When Na3MnRh3O8 (space group R-3m) is calculated with r2SCAN+U, the net moment is 0.00 μB/formula unit.
We ran r2SCAN+U on Mn2Ti3O8 (space group C2/m) and found that its magnetic moment per formula unit is 0.00 μB.
We ran r²SCAN on Sc3In2N5 (space group Pnma) and found that its total magnetic moment per formula unit is 0.00 μB.
When MoAl (space group P4/nmm) is calculated with PBE, the magnetic moment is 0.00 μB/formula unit.
We ran r²SCAN on ScRuSi (space group P-62m) and found that its net magnetic moment is 0.00 μB/formula unit.
We ran r²SCAN on VHfTaO6 (space group P42nm) (remark: other calculations of this phase find no net moment) and found that its total magnetization per formula unit is 2.00 μ_B.
When Na2BaGeSb2(PO4)6 (space group C2/m) is calculated with r²SCAN, the total magnetic moment is 0.00 μB per formula unit.
When YbRuIrGe2 (space group I-4m2) is calculated with r²SCAN, the total spin moment is 0.22 μB per formula unit.
We ran r²SCAN on InSiPS2 (space group P222) and found that its net moment is 0.00 μB/formula unit.
When Tb2CoAl4Ge2 (space group I4/mmm) is calculated with r²SCAN (remark: 4f moments left out), the magnetic moment is 0.00 μB per formula unit.
We ran r2SCAN+rVV10 on ZnV2Te4 (space group C2/m) (remark: another spin order may be lower) and found that its total magnetic moment is 4.02 μB/formula unit.
When Au10CoNi (space group I4/mmm) is calculated with AM05 (remark: not the ground state), the total magnetization per formula unit is 2.14 μ_B.
We ran r2SCAN+rVV10 on anti-ThCr2Si2-type La2BiO2 and found that its magnetic moment is 0.00 μB per formula unit.
When half-Heusler MgAuSn (space group F-43m) is calculated with r²SCAN, the net moment per formula unit is 0.00 μB.
When Tb3NiAl5 (space group P-62m) is calculated with r²SCAN (remark: 4f moments left out), the magnetic moment per formula unit is 0.00 μB.
When Li6Ti4Te9 (space group P-3m1) is calculated with r²SCAN (remark: the magnetic order is undecided), the net magnetic moment is 4.00 μB/formula unit.